DFT results

HoHSe (P6̄m2), (0001) face, top layer a half-occupied layer of Se, then HoH, from the bulk band edges by HSE (remark: 4f levels left out) → surface electron affinity 4.21 eV